NiW₃P₄ [Pm] by r2SCAN → unscreened Drude plasma energy 2.57 eV, minimum Drude plasma frequency over polarization directions 2.20 eV, position of the lowest plasmon resonance 22.83 eV, solar-weighted absorptance of an optically thick sample 48 %, visible transmittance T_vis at a film thickness of 10 nm 22 %, hyperbolic bandwidth 0.00 eV
FeMg₇Si₄O₁₆ [P-1], calculated at 300 K by r2SCAN+U → third-order anharmonic force in classically sampled thermal configurations as a percent of the harmonic force 14, percent 4-phonon contribution to τ⁻¹ of heat-carrying phonons 4, Wigner coherence term as a percentage of total κL 7
V₄SnS₈ [F-43m] by r2SCAN → Sn root mean square displacement (1D RMSD) at 298 K 0.079 Å, V root mean square displacement (1D RMSD) at 298 K 0.084 Å, S root mean square displacement (1D RMSD) at 298 K 0.086 Å
MnAsTe₄ [P2/m] by r2SCAN+rVV10 → modulus of elasticity in shear 11.0 GPa, tensile modulus 29.7 GPa, Poisson ratio (ν) 0.35, ρ_calc 6.40 g cm⁻³, K 29.6 GPa, universal elastic anisotropy index 2.3
CuCoCa₂N₂ [Pmmm], neutral Cu_Ca defect, 24-site supercell, all Δμ = 0 relative to the elemental phases by PBEsol → E_form 3.86 eV
Cs2GeCl6 [Fm-3m] by GW (G0W0 from r2SCAN) → theoretical Eg (direct) 5.02 eV, quasiparticle renormalization factor Z at the VBM 0.79, quasiparticle renormalization factor Z at the CBM 0.83, theoretical band gap including spin-orbit coupling 5.00 eV, theoretical smallest direct gap including spin–orbit coupling (SOC) 5.00 eV
Cu₃Pt₁₂W [P4/mmm] by r2SCAN → DOS at EF with SOC 0.76 per eV per atom, cohesion energy calculated with SO coupling 5.23 eV per atom
ZrCoCuAl [F-43m] by r2SCAN → bulk modulus B0 140 GPa
ZrSr₂Se₄ [P2₁/c] by r2SCAN → ρ_calc 4.89 g cm⁻³, energy relative to competing phases 73 meV per atom, atomization energy per atom 4.73 eV per atom
Cu₉SrGe₄ [I4/mcm] by r2SCAN → bulk modulus B0 119 GPa
SnNpRbTe₃ [P2₁/m] by r2SCAN+rVV10 → total magnetic moment per atom 0.67 Bohr magnetons per atom
AgBiFe2O6(O2) [P1], (111) surface, ending in O over FeO, from the bulk band edges by HSE06 → VBM depth below vacuum 6.55 eV
Al₃Zn₂ [C2/m] by r2SCAN → average Bader volume per Zn atom 16.7 Å^3, average Bader volume per Al atom 15.0 Å^3
SnGa₃Pt₄Sr₂ [P-4m2] by r2SCAN → unscreened Drude plasma energy 4.44 eV, minimum Drude plasma frequency over polarization directions 2.83 eV, position of the lowest plasmon resonance 12.75 eV, plasmonic quality factor −ε1/ε2 at 633 nm 0.63, solar-weighted absorptance of an optically thick sample 33 %, visible transmittance T_vis at a film thickness of 10 nm 32 %
ordered Hf₁.₅Zr₀.₅BiP [P3m1] by r2SCAN (remark: without LO-TO splitting) → ω_max(Γ) 373 1/cm
ZrPa₂Na₂Se₆ [C2/m] by r2SCAN+rVV10 → theoretical band gap including spin-orbit coupling 0.00 eV